Computed values

According to r2SCAN+rVV10, AgCu₂SnTe₄ in I4̄2m has a unit cell volume of 459.7 Å³ and a number of formula units Z of 2.
At the PET-OMat-S (machine-learned potential) level, Ba₄PtP in P2/m shows a unit cell volume (6 atoms) of 296.5 Å³ and a volume per atom of 49.42 Å³.